Computed values

With r2SCAN+rVV10, we obtain for ordered Hg₀.₅Cd₀.₅Te (P3m1, #156) a phonon entropy at 50 K of 26.6 J/(mol K), a phonon entropy at 100 K of 51.6 J/(mol K), a phonon entropy at 200 K of 83.0 J/(mol K), a phonon entropy at 298 K of 102.2 J/(mol K), a phonon entropy at 600 K of 136.8 J/(mol K) and a phonon entropy at 1000 K of 162.2 J/(mol K).
With r2SCAN, we obtain for TbMoO4Cl (C2/m) a phonon entropy at 50 K of 18.2 J/(mol K), a phonon entropy at 100 K of 56.0 J/(mol K), a phonon entropy at 200 K of 124.6 J/(mol K), a phonon entropy at 298 K of 175.7 J/(mol K), a phonon entropy at 600 K of 281.4 J/(mol K) and a phonon entropy at 1000 K of 366.1 J/(mol K).
Calculations on MgNiSiO₄ olivine with r2SCAN+U yield a phonon entropy at 50 K of 2.8 J/(mol K), a phonon entropy at 100 K of 16.8 J/(mol K), a phonon entropy at 200 K of 59.5 J/(mol K), a phonon entropy at 298 K of 100.8 J/(mol K), a phonon entropy at 600 K of 198.1 J/(mol K) and a phonon entropy at 1000 K of 281.4 J/(mol K).
With r2SCAN, we obtain for ordered CaSn₀.₇₅Ge₀.₂₅N₂ (R3̄m, #166) a phonon entropy at 50 K of 3.2 J/(mol K), a phonon entropy at 100 K of 16.8 J/(mol K), a phonon entropy at 200 K of 49.6 J/(mol K), a phonon entropy at 298 K of 78.0 J/(mol K), a phonon entropy at 600 K of 139.2 J/(mol K) and a phonon entropy at 1000 K of 188.4 J/(mol K).
Calculations on C₈H₂₀Br₂CoO₆ (P1̄, #2) with r2SCAN+rVV10 yield a phonon entropy at 50 K of 56 J/(mol K), a phonon entropy at 100 K of 148 J/(mol K), a phonon entropy at 200 K of 296 J/(mol K), a phonon entropy at 298 K of 418 J/(mol K), a phonon entropy at 600 K of 733 J/(mol K) and a phonon entropy at 1000 K of 1054 J/(mol K).
Calculations on LiLa2NbO6 (P21/c) with r2SCAN yield a phonon entropy at 50 K of 19 J/(mol K), a phonon entropy at 100 K of 61 J/(mol K), a phonon entropy at 200 K of 150 J/(mol K), a phonon entropy at 298 K of 223 J/(mol K), a phonon entropy at 600 K of 378 J/(mol K) and a phonon entropy at 1000 K of 501 J/(mol K).
With r2SCAN, we obtain for ScGe2 (Cmcm) a phonon entropy at 50 K of 8.1 J/(mol K), a phonon entropy at 100 K of 31.8 J/(mol K), a phonon entropy at 200 K of 72.0 J/(mol K), a phonon entropy at 298 K of 99.3 J/(mol K), a phonon entropy at 600 K of 150.0 J/(mol K) and a phonon entropy at 1000 K of 187.8 J/(mol K).
In experiments on Te5 Zr1 (Cmcm), the standard entropy is 265.7 J/(mol K) (298.15 K). Calculations on Te5 Zr1 (Cmcm, #63) with r2SCAN+rVV10 yield a phonon entropy at 50 K of 51.0 J/(mol K), a phonon entropy at 100 K of 119.4 J/(mol K), a phonon entropy at 200 K of 210.6 J/(mol K), a phonon entropy at 298 K of 267.6 J/(mol K), a phonon entropy at 600 K of 370.2 J/(mol K) and a phonon entropy at 1000 K of 446.4 J/(mol K).